Computed values

HfBaO₂F₂ (R3m, No. 160) by DFT (PBE) => conventional cell volume (hexagonal axes) 269.6 Å³, number of formula units Z 3
LiKS (P4/nmm, No. 129) by DFT (r2SCAN) => conventional cell volume 129.1 Å³, number of atoms in the cell 6, volume per atom 21.51 Å³